DFT results

With r2SCAN meta-GGA, we obtain for CeNiH$_{4}$ (space group No. 11) a cohesive energy of 3.52 eV/atom and a density of 6.06 g/cm³.

Calculations on the Ta(110)/NaTaO$_{3}$(001) interface with r2SCAN+rVV10 (remark: this method failed a lab check: a work of adhesion's change between two substrates) yield a work of separation of 2.08 J/m², a work of adhesion (at most twice the metal's surface energy) of 2.08 J/m² and a contact angle of 106 degrees.

With r2SCAN+rVV10, we obtain for nickel monocarbide (space group No. 164) (remark: the magnetic order is undecided) a largest atomic moment of 0.86 μB, a magnetisation of 0.46 T, a size of the spin polarisation at Fermi level of 72 % and a lead of parallel spins over the best other order of 0.0 meV per magnetic atom.

Calculations on Mn$_{2}$Am$_{2}$O$_{7}$ (space group No. 227) with r2SCAN+U yield a mean Bader charge (Mn) of 1.94 e, a mean Bader charge (Am) of 2.19 e and a mean Bader charge (O) of -1.18 e.

Calculations on Cs$_{2}$NaScBi$_{2}$ (space group No. 72) with r2SCAN+rVV10 yield a calculated least direct gap with spin-orbit coupling of 1.11 eV.

Calculations on Tb$_{3}$WO$_{6}$(BO$_{3}$) (space group No. 173) with HSE06 hybrid DFT yield an electronic permittivity of 3.93, a refractive index of 1.98, a birefringence of 0.023, a reflectance below the gap of 0.108 and an electronic polarisability of 19.7 Å³ per formula unit.

With r2SCAN meta-GGA, we obtain for Rb$_{3}$Ba$_{2}$CeO$_{6}$ (space group No. 12) a magnetic moment of 0.08 μB per atom.

Calculations on n-type carriers in HgZnSe$_{2}$ (space group No. 115) with r2SCAN + SOC (remark: The undoped crystal's own electrons and holes change the coefficient by 10 μV/K or more up to 10¹⁸ per cm³ at 600 K and up to 10¹⁸ at 900 K, and the second set's often at heavier doping and lower temperature too. Those values hang on the gap, and on giving electrons and holes the same relaxation time. r2SCAN usually makes a gap too narrow. HSE06 gives these bands a gap of 0.79 eV) yield a Seebeck coefficient at 300 K (doping 1e+18 per cm³) of -133 μV/K and a Seebeck coefficient at 300 K (doping 1e+19 per cm³) of -45 μV/K.

Calculations on KAg$_{2}$AsCl$_{6}$ (space group No. 146) (same cell size and shape as KAg$_{2}$SbCl$_{6}$) with TASK yield a calculated smallest direct gap of 3.519 eV.

With r2SCAN meta-GGA, we obtain for Cs$_{2}$GeCl$_{2}$At$_{2}$ (space group No. 139) a volume of 40.6 Å³ per atom.

With r2SCAN meta-GGA, we obtain for Pd$_{4}$Cu$_{3}$Te (space group No. 69) a field gradient Vzz (Pd) of 5.60 ×10²¹ V/m², a field gradient's asymmetry (Pd) of 0.45, a quadrupole coupling size (Pd) of 89.4 MHz, a highest NQR line (Pd) of 25.9 MHz, a field gradient Vzz (Te) of 7.66 ×10²¹ V/m² and a field gradient's asymmetry (Te) of 0.11.

Calculations on Sr$_{4}$Bi$_{3}$F$_{17}$ (space group No. 1) with r2SCAN meta-GGA yield a r2SCAN gap without the coupling of 5.44 eV.